{"formula": "InGaZnO4", "sg": "P2/m", "case": "W on In's site next to Zn on Ga's site, an ordered alloy", "xc": "hybrid DFT (HSE06)", "binding energy (positive if they attract) (W_In(+2) + Zn_Ga(-1) → W_In–Zn_Ga(+1)) [eV]": 0.63, "binding energy (positive if they attract) (W_In(+1) + Zn_Ga(-1) → W_In–Zn_Ga(0)) [eV]": 0.32}
{"formula": "orthorhombic Ta3N5", "case": "substitutional nickel on the tantalum site (Ni_Ta), 8f site at (0, 0.13, 0.56), in equilibrium with the host's decomposition products", "xc": "r2SCAN with HSE06 band edges", "remark": "further charges may be stable", "formation energy with Fermi level in mid gap [eV]": 5.20}
{"formula": "ZnBeSe2", "sg": "Pmn21", "case": "at 600 K", "xc": "DFT (r2SCAN)", "cubic forces at classical thermal displacements percent of harmonic": 25, "four phonon percent of heat carrying phonons scattering": 16, "tunnelling percent of conductivity": 1}
{"formula": "cyclohexaselenium (Se)", "xc": "HSE06+D3", "computed band gap [eV]": 2.4, "measured": "band gap 1.9 eV (rhombohedral (Se6 rings))"}
{"formula": "Cu2AgSn", "sg": "P63/mmc", "case": "(11-22) surface", "xc": "DFT (r2SCAN)", "surface energy [J/m2]": 1.0}
{"formula": "SeS2", "sg": "C2, #5", "case": "+1.5% uniaxial deformation along [010], cell otherwise fixed", "xc": "rVV10", "computed smallest direct gap [eV]": 1.849}
{"formula": "Ga2InN3", "sg": "P3m1, #156", "xc": "DFT (PBEsol)", "lowest optical phonon at the zone centre (negative if imaginary) [cm⁻¹]": 54.70}
{"formula": "CrPdO4", "sg": "I41md, #109", "xc": "optB88-vdW", "computed band gap [eV]": 0.0}
{"formula": "Au7Co", "sg": "Fm-3m", "xc": "MACE-MPA-0 (machine-learned potential)", "remark": "not the ground state", "shear modulus (Hill average) [GPa]": 24.33, "Young's modulus (Hill average) [GPa]": 68.86, "elastic constant C11 [GPa]": 157.0, "elastic constant C12 [GPa]": 124.8, "elastic constant C44 [GPa]": 32.06, "Poisson's ratio (Hill average)": 0.415}
{"formula": "AuCsF6", "sg": "R-3, #148", "case": "holes", "xc": "r2SCAN+SOC", "remark": "The holes are so heavy that they may hop rather than move in bands, which the calculation assumes", "Seebeck coefficient at 600 K (doping 1e+18 per cm³) [μV/K]": 818, "Seebeck coefficient at 600 K (doping 1e+19 per cm³) [μV/K]": 619, "Seebeck coefficient at 600 K (doping 1e+20 per cm³) [μV/K]": 421, "Seebeck coefficient at 600 K (doping 1e+21 per cm³) [μV/K]": 220}
{"formula": "Au2SiBi", "sg": "R-3m", "xc": "DFT (r2SCAN)", "field gradient Vzz (Si) [×10²¹ V/m²]": 2.58, "field gradient's asymmetry (Si)": 0.00, "field gradient Vzz (Bi) [×10²¹ V/m²]": 3.02, "field gradient's asymmetry (Bi)": 0.00, "quadrupole coupling size (Bi) [MHz]": 30.8, "highest NQR line (Bi) [MHz]": 5.14}
{"formula": "KNaAl2O9As2", "sg": "Pnma, #62", "xc": "DFT (r2SCAN)", "electrons per atom (filled shells, K 3p)": 6.0, "band centre from the valence band top (filled shells, K 3p) [eV]": -10.70, "electrons per atom (filled shells, Al 3p)": 0.7, "band centre from the valence band top (filled shells, Al 3p) [eV]": -4.12, "electrons per atom (filled shells, As 4s)": 0.5, "band centre from the valence band top (filled shells, As 4s) [eV]": -8.54}
{"formula": "Zn0.125Mg0.875Al2O4", "sg": "Fd-3m, #227", "case": "random alloy", "xc": "DFT (r2SCAN)", "volume [Å³/atom]": 9}
{"formula": "(112)-oriented Al2Ga4MnTa surface", "sg": "P-4m2, #115", "case": "slab: large", "xc": "RPBE", "adsorption energy of H by RPBE [eV]": -0.26}
{"formula": "Sn2In3AgCa3", "sg": "P-62m, #189", "xc": "DFT (r2SCAN)", "width of hyperbolic range [eV]": 0.00, "mean interband ε2 from 800 to 2500 nm": 30}
{"formula": "Cd5S2Se2Te", "sg": "Imm2", "xc": "Stillinger-Weber (force field)", "remark": "without LO-TO splitting", "top optical phonon [cm-1]": 366}
{"formula": "BiLaS", "sg": "P4/nmm, #129", "case": "-1.6% (001) biaxial strain", "xc": "hybrid DFT (HSE06)", "remark": "doubtful: the k-mesh, or the interpolation on it, may be too coarse", "density of states within about 0.2 eV of the Fermi level [states/eV per atom]": 0.081}
{"formula": "SrAuO2", "sg": "C2/m", "case": "-1% uniaxial strain along [010]", "xc": "mBJ", "computed band gap [eV]": 2.3}
{"formula": "NpAgNaCl6", "sg": "P-31c, #163", "xc": "r2SCAN+rVV10", "mean electron mass [m_e]": 26.00}
{"formula": "Ra2YNbO6", "sg": "Fm-3m", "xc": "r2SCAN shifted to the HSE06 gap", "onset of direct absorption at 10 per μm [eV]": 4.89, "direct absorption at 589 nm [per μm]": 0.00, "efficiency of an ideal solar cell 0.5 μm thick by direct absorption [%]": 0.0}
{"formula": "ordered Ba0.75Sr0.25O", "sg": "Cmmm, #65", "case": "electrons", "xc": "HSE06+SOC", "Seebeck coefficient at 600 K (doping 1e+18 per cm³) [μV/K]": -591, "Seebeck coefficient at 600 K (doping 1e+19 per cm³) [μV/K]": -394, "Seebeck coefficient at 600 K (doping 1e+20 per cm³) [μV/K]": -210, "Seebeck coefficient at 600 K (doping 1e+21 per cm³) [μV/K]": -71}
{"formula": "MnRuIr2", "sg": "I4/mmm", "xc": "DFT (r2SCAN)", "states at the Fermi level [per eV per atom]": 0.76}
{"formula": "Bi4O4Se3", "sg": "Amm2", "xc": "DFT (r2SCAN)", "remark": "has imaginary modes; without LO-TO splitting", "top optical phonon [cm-1]": 419}
{"formula": "MgZnGeS4", "sg": "I-4", "case": "-2.4% uniaxial strain along [110]", "xc": "PET-OMat-S+D3(BJ) (machine-learned potential)", "energy relative to the unstrained cell [meV/atom]": 2.622, "uniaxial stress, positive in tension [GPa]": -1.669}